{"compound": "ZnMoTeO₆", "space_group": "P2₁2₁2", "system": "native oxygen interstitial", "method": "r2SCAN+rVV10 with HSE06 band edges", "transition level above valence band (+2/+1) [eV]": 0.84, "transition level below conduction band (+2/+1) [eV]": 3.29, "transition level above valence band (+1/0) [eV]": 1.08, "transition level below conduction band (+1/0) [eV]": 3.05, "transition level above valence band (0/-2) [eV]": 2.35, "transition level below conduction band (0/-2) [eV]": 1.78}
{"compound": "cubic ZIS", "space_group": "Fd3̄m", "system": "aluminum at the zinc position", "method": "r2SCAN with HSE06 band edges", "transition level above valence band (+1/0) [eV]": 2.35, "transition level below conduction band (+1/0) [eV]": 0.01}
{"compound": "Lu₄Hf₃O₁₂", "space_group": "P1̄", "system": "native hafnium interstitial", "method": "HSE06", "transition level above valence band (+4/+3) [eV]": 4.01, "transition level below conduction band (+4/+3) [eV]": 2.19, "transition level above valence band (+3/+2) [eV]": 4.09, "transition level below conduction band (+3/+2) [eV]": 2.11, "transition level above valence band (+2/+1) [eV]": 4.93, "transition level below conduction band (+2/+1) [eV]": 1.27}
{"compound": "CdSiAsP", "space_group": "I2₁2₁2₁", "system": "arsenic-on-silicon antisite", "method": "r2SCAN with HSE06 band edges", "transition level above valence band (+1/0) [eV]": 1.24, "transition level below conduction band (+1/0) [eV]": 0.61, "transition level above valence band (0/-1) [eV]": 1.54, "transition level below conduction band (0/-1) [eV]": 0.31}
{"compound": "15R-zinc sulphide", "space_group": "R3m", "system": "zinc-on-sulfur antisite, crystallographic site 3a located at 0, 0, 0.32", "method": "HSE06", "remark": "further charges may be stable", "transition level above valence band (+2/+1) [eV]": 1.83, "transition level below conduction band (+2/+1) [eV]": 1.59, "transition level above valence band (+1/0) [eV]": 2.01, "transition level below conduction band (+1/0) [eV]": 1.41, "transition level above valence band (0/-1) [eV]": 2.90, "transition level below conduction band (0/-1) [eV]": 0.52}
{"compound": "amorphous lanthanum-oxygen (40 at.% La and 60 at.% O)", "system": "hydrogen at an interstitial site, site average", "method": "r2SCAN", "remark": "the same calculation in HSE06 failed its lab check; a learned potential made the glass", "transition level above valence band (+1/0) [eV]": 3.40, "transition level above valence band (0/-1) [eV]": 1.52, "transition level above valence band (+1/-1) [eV]": 2.46}
{"compound": "wurtzite cadmium selenide", "system": "native cadmium interstitial", "method": "r2SCAN+rVV10 with HSE06 band edges", "remark": "further charges may be stable", "transition level above valence band (+2/+1) [eV]": 1.33, "transition level below conduction band (+2/+1) [eV]": 0.26, "transition level above valence band (+1/0) [eV]": 1.56, "transition level below conduction band (+1/0) [eV]": 0.02}
{"compound": "Hg₂P₂O₇·2H₂O", "space_group": "P1̄", "system": "lithium at the mercury position, Wyckoff position 2i (0.19, 0.23, 0.02)", "method": "r2SCAN with HSE06 band edges", "remark": "further charges may be stable", "transition level above valence band (0/-1) [eV]": 1.37, "transition level below conduction band (0/-1) [eV]": 2.40}
{"compound": "YCuOSe", "space_group": "P4/nmm", "system": "vanadium at the copper position", "method": "r2SCAN with HSE06 band edges", "transition level above valence band (-1/-2) [eV]": 2.36}
{"compound": "CsNaTe", "space_group": "P4/nmm", "system": "native sodium interstitial", "method": "HSE06", "transition level above valence band (+1/0) [eV]": 2.84, "transition level below conduction band (+1/0) [eV]": 0.06}
{"compound": "La₃CuGeSe₇", "space_group": "P6₃", "system": "germanium-on-lanthanum antisite", "method": "r2SCAN+rVV10 with HSE06 band edges", "remark": "further charges may be stable", "transition level above valence band (0/-1) [eV]": 0.10, "transition level below conduction band (0/-1) [eV]": 2.04}
{"compound": "IGZO", "space_group": "P2/m", "system": "complex of hydrogen at an interstitial site and an indium-site vacancy, atomically ordered alloy", "method": "HSE06", "remark": "v_In–H_i(+2) can rearrange into a lower defect; the host may rearrange around v_In–H_i(+2); the host may rearrange around v_In–H_i(+1)", "transition level above valence band (+2/+1) [eV]": 0.15, "transition level below conduction band (+2/+1) [eV]": 2.83}
{"compound": "CsGaSe₃", "space_group": "P2₁/c", "system": "chlorine at the selenium position, at (0.5, 0.67, 0.69) on a 4e lattice site", "method": "HSE06", "transition level above valence band (+1/-1) [eV]": 1.22, "transition level below conduction band (+1/-1) [eV]": 1.51}
{"compound": "Tm₃B₅O₁₂", "space_group": "Pmna", "system": "carbon at the oxygen position, Wyckoff position 4g (0.25, 0.34, 0.25)", "method": "HSE06", "remark": "further charges may be stable; 4f levels left out", "transition level above valence band (+4/+2) [eV]": 1.88, "transition level below conduction band (+4/+2) [eV]": 5.29, "transition level above valence band (+2/+1) [eV]": 2.14, "transition level below conduction band (+2/+1) [eV]": 5.03, "transition level above valence band (+1/0) [eV]": 2.65, "transition level below conduction band (+1/0) [eV]": 4.52}
{"compound": "Tl₂Pb(SeO₄)₂", "space_group": "R3̄m", "system": "oxygen-site vacancy", "method": "HSE06", "remark": "further charges may be stable; The perfect crystal gains by a distortion that a defect or a carrier set off in another calculation, so it is probably unstable at 0 K, and these numbers are for the undistorted form", "transition level above valence band (+2/0) [eV]": 0.95, "transition level below conduction band (+2/0) [eV]": 3.91}
{"compound": "La₄Bi₂S₉", "space_group": "Pnma", "system": "tin at the bismuth position, Wyckoff site 4c, atomic coordinates 0.43, 0.25, 0.44", "method": "HSE06", "remark": "further charges may be stable", "transition level above valence band (+1/-1) [eV]": 0.74, "transition level below conduction band (+1/-1) [eV]": 0.97}